Computed values

Crystal & Symmetry & Functional & Plasma frequency [eV] & Rms Fermi velocity [×10⁵ m/s] & Resistivity times mean free path [×10⁻¹⁶ Ω m²] & Lowest plasma frequency [eV] & Highest plasma frequency [eV] & Resistivity times mean free path along best axis [×10⁻¹⁶ Ω m²] \\
\hline
SrCu$_{9}$Si$_{2}$ & I4$_{1}$/amd & r2SCAN & 3.93 & 4.43 & 15.1 & 3.79 & 4.19 & 13.5 \\
CaMg6Zn6 & P6/mmm & r2SCAN & 5.19 & 7.99 & 15.5 & 4.88 & 5.34 & 15.1 \\